First-principles data

When trigonal Ti₈Al₂C₃N₃ (P3m1) is calculated with DFT (PBE), the unit cell volume (Z = 1) is 188.0 Å³.
When orthorhombic Sc₂Pt₄AlGe (Amm2) is calculated with DFT (PBEsol), the volume of the unit cell (16 atoms) is 259.6 Å³.
When monoclinic ordered Cd₀.₅Hg₀.₅S₀.₅Te₀.₅ (Cm) is calculated with DFT (PBEsol), the unit-cell volume (16 atoms) is 469.8 Å³.
We ran PET-OMAD-S (machine-learned potential) on Re2B (I4/mcm) and found that its cell volume is 136.9 Å³, its number of atoms in the cell is 12 and its volume per atom is 11.41 Å³.
When monoclinic Zn₄SSe₃ (Cm) is calculated with DFT (PBEsol), the unit-cell volume is 344.4 Å³, the number of formula units Z is 2 and the volume per atom is 21.53 Å³.
We ran DFT (PBE) on tetragonal Ag₂MnHfSe₄ (I4̄2m) and found that its volume of the unit cell is 436.0 Å³ and its number of atoms in the cell is 16.
We ran WC on AgCuPS4 (I-4) and found that its unit cell volume (Z = 2) is 289.4 Å³.
We ran MACE-MPA-0 (machine-learned potential) on Fe2PtNi9 (P4/mmm) and found that its cell volume is 138.4 Å³ and its number of formula units Z is 1.
When tetragonal K₄HfSe₄ (I4̄2m) is calculated with hybrid DFT (HSE06), the volume of the conventional unit cell (18 atoms) is 890.3 Å³ and the volume per atom is 49.46 Å³.
We ran DFT (PBE) on trigonal RuCuNi (P3m1) and found that its volume of the unit cell is 37.31 Å³ and its number of formula units Z is 1.
We ran r2SCAN+rVV10 on tetragonal RbMn₂CuAs₂ (P4/nmm) and found that its unit cell volume (Z = 2) is 251.3 Å³.
When monoclinic Bi₂O(SeO₃)(SeO₄) (C2/c) is calculated with HSE06+D3, the unit-cell volume is 1381 Å³ and the number of formula units Z is 8.